crystal; space group; system; measured; functional; remark; result
KCO2(NO3); P1; -; -; r2SCAN meta-GGA; -; "K 8 GPa; shear modulus μ 5 GPa; Young modulus 12 GPa"
CaIn2Te4; R-3m; -; -; r2SCAN+rVV10; or more; hole effective mass in the heaviest direction 50 m0
TaNbN2; P-6m2; -; -; DFT (PBEsol); doubtful; electronic density of states near the Fermi level (within about 0.2 eV) 0.074 states/eV per atom
NbAl2; P6/mmm; -; -; DFT (PBEsol); -; atomic volume 16.0 Å³ per atom
Hg2P3Cl; C2/c; -; -; r2SCAN+rVV10; -; magnetization M 0.00 μB per atom
Cs2MnI4; P21/m; -; -; r2SCAN+U+rVV10; -; ΔE_f -1.41 eV atom⁻¹
CsAu; Pm-3m; +1% biaxial strain in the (001) plane; -; DFT (PBEsol); -; calculated direct gap E_g,dir 1.320 eV
lithium tungstate; I-4; -; -; DFT (PBE); -; "crystallographic density D_x 4.41 g/cc; E_hull (compound itself excluded from the hull) 29 meV atom⁻¹; energy of cohesion 5.69 eV atom⁻¹"
Rb2HfI6; P4/mnc; -; -; r2SCAN+rVV10; -; "averaged effective mass of the heavier carrier type (electron or hole) 1.38 m0; ratio of the larger to the smaller of the average electron and hole effective masses 1.03"
zinc blende ZnSe; -; -; bulk modulus = 64.57 GPa; DFT (PBEsol); -; bulk modulus K 65 GPa
zinc-blende HgSe; F-43m; (110) surface, 6.6 Å film; HgSe (F-43m): surface ionisation energy = 5.8 eV (photoelectric threshold); TPSS; -; valence band maximum below the vacuum level 5.37 eV
Re3Tc; P63/mmc; -; -; DFT-LDA; -; atomic volume 14.2 Å³ per atom
Ce(NH2)N; P21; (001) surface; -; r2SCAN+rVV10; -; γ_surf 0.68 J/m²
B-doped SiGe (5% Ge, [B] = 10^19.55 cm⁻³) grown at 575 °C; -; -; -; r2SCAN; in holes, at the solubility limit; log10 of the doping limit in cm⁻³ 18.59
potassium tetrafluorozincate; Fd-3m; -; -; r2SCAN meta-GGA; -; calculated direct band gap 5.64 eV
SrBr2·2H2O; C2/m; -; -; HSE06 hybrid DFT; -; calculated band gap 5.73 eV